Crystal	Space group	Method	Result
orthorhombic vanadium pentoxide	Pmmn, No. 59	r2SCAN+D3(BJ)-ATM	unit cell volume (Z = 2) 174.9 Å³
Zn3Cd2Se5	I-4m2, No. 119	DFT (r2SCAN)	cell volume 500.8 Å³; number of formula units Z 2; volume per atom 25.04 Å³
SnScBa	P4/nmm, No. 129	DFT-LDA	cell volume 189.5 Å³; number of formula units Z 2
silver aluminum sulfide	Pna2_1, No. 33	DFT (PBEsol)	unit cell volume (16 atoms) 331.7 Å³
Au	Fm-3m	DFT (r2SCAN)	cell volume V (4 atoms) 70.26 Å³
Hf3SSe2Te3	P3m1, No. 156	rev-vdW-DF2	volume of the conventional unit cell 241.6 Å³; number of formula units Z 1
IrMn4Ta5	P4/mmm, No. 123	MACE-MPA-0 (machine-learned potential)	unit cell volume 147.4 Å³; number of formula units Z 1; volume per atom 14.74 Å³
InBiS3	P2_1/m, No. 11	MACE-MPA-0 (machine-learned potential)	unit cell volume 262.9 Å³; number of atoms in the cell 10
BaNiO3	P63/mmc	DFT (r2SCAN)	cell volume 249.6 Å³; number of formula units Z 4; volume per atom 12.48 Å³
Pb5GeSe6	C2/m, No. 12	r2SCAN+rVV10	conventional cell volume 667.0 Å³; number of atoms in the cell 24
Li3Ti5Al8	P4/mmm	DFT (r2SCAN)	unit cell volume (16 atoms) 257.9 Å³
Cs2Te3	Cmc2_1, No. 36	r2SCAN+rVV10	unit cell volume 892.2 Å³; number of atoms in the cell 20